r2SCAN+D3(BJ) gives trigonal WHfS$_3$Te (P3m1) a conventional cell volume (Z = 1) of 130.8 Å³. MACE-MPA-0 (machine-learned potential) gives tetragonal Rb$_4$OBr$_2$ (I4/mmm) a conventional cell volume of 527.9 Å³ and a number of atoms in the cell of 14. r2SCAN+rVV10 gives Heusler Co$_2$TiSn (Fm$\bar{3}$m) a conventional cell volume (16 atoms) of 220.0 Å³. DFT (r2SCAN) predicts that orthorhombic Ca-Ru-Al compound Ca$_2$Ru$_2$Al (Cmce) has a conventional cell volume (Z = 4) of 422.2 Å³. DFT (r2SCAN) predicts that orthorhombic Sc-Bi compound Sc$_5$Bi$_2$ (Cmcm) has a conventional cell volume (28 atoms) of 689.6 Å³ and a volume per atom of 24.63 Å³. PET-OMAD-S (machine-learned potential) gives hexagonal Sc$_6$RuTeSe (P$\bar{6}$) a conventional cell volume (Z = 1) of 182.5 Å³. DFT (r2SCAN) predicts that monoclinic ordered Ga$_{1.5}$Al$_{0.5}$Se$_{0.5}$Te$_{1.5}$S (Cm) has a conventional cell volume of 554.5 Å³, a number of atoms in the cell of 20 and a volume per atom of 27.73 Å³. DFT (PBEsol) gives monoclinic ordered In$_{0.25}$Ga$_{0.5}$Al$_{0.25}$As (Pm) a conventional cell volume of 192.6 Å³, a number of atoms in the cell of 8 and a volume per atom of 24.07 Å³. MACE-MPA-0 (machine-learned potential) gives tetragonal La-Au-Cu compound LaAu$_2$Cu$_2$ (I4/mmm) a conventional cell volume (Z = 2) of 202.7 Å³. PET-OMat-S (machine-learned potential) gives cubic Fe-Co-Mn compound FeCo$_3$Mn$_4$ (Im$\bar{3}$m) a conventional cell volume of 183.0 Å³ and a number of formula units Z of 2. DFT (r2SCAN) gives Mg2AgIn (P4/mmm) a conventional cell volume (8 atoms) of 163.4 Å³. r2SCAN+rVV10 gives orthorhombic scandium germanide (Sc$_5$Ge$_4$) (Pnma) a conventional cell volume (36 atoms) of 706.0 Å³. MACE-MPA-0 (machine-learned potential) predicts that tetragonal KLaFeTaO$_6$ (P4mm) (remark: not the ground state) has a conventional cell volume (Z = 1) of 130.5 Å³ and a volume per atom of 13.05 Å³. DFT (PBEsol) gives triclinic SrAs$_2$Se$_3$S (P1) a conventional cell volume of 190.6 Å³ and a number of formula units Z of 1. EAM (force field) gives tetragonal W-Pt compound WPt$_4$ (I4/m) a conventional cell volume (Z = 2) of 156.6 Å³. rVV10 gives orthorhombic PbH$_3$BrClF (Pnma) a conventional cell volume (28 atoms) of 565.8 Å³. r2SCAN+D3(BJ) predicts that monoclinic PtSSe (C2/m) has a conventional cell volume (Z = 4) of 254.8 Å³. DFT (r2SCAN) gives orthorhombic LaAgOSe (Cmme) a conventional cell volume (16 atoms) of 336.2 Å³. DFT (r2SCAN) gives monoclinic barium lead molybdenum oxide (Ba$_2$PbMoO$_6$) (C2/m) a conventional cell volume of 321.4 Å³, a number of atoms in the cell of 20 and a volume per atom of 16.07 Å³. DFT (r2SCAN) predicts that hexagonal scandium bismuth phosphide (Sc$_2$BiP) (P6$_3$/mmc) has a conventional cell volume (8 atoms) of 181.0 Å³. WC predicts that TaMoC2 (P4/mmm) has a conventional cell volume of 42.49 Å³ and a number of atoms in the cell of 4. SCAN predicts that L12 Pt3Sn (Pm-3m) has a conventional cell volume (Z = 1) of 63.16 Å³ and a volume per atom of 15.79 Å³. DFT (r2SCAN) gives vacancy-ordered double perovskite Cs2PbCl6 (Fm-3m) a conventional cell volume of 1171 Å³ and a number of formula units Z of 4. PET-OMAD-S (machine-learned potential) predicts that rhombohedral zirconium boride (Zr$_2$B) (R3m) has a conventional cell volume (hexagonal axes) of 297.0 Å³ and a number of atoms in the cell of 18.